Simulation summary

Q: What does r2SCAN + SOC give for Cr2Co3Zn [P4/mmm]?
A: The spin magnetisation is 1.02 T.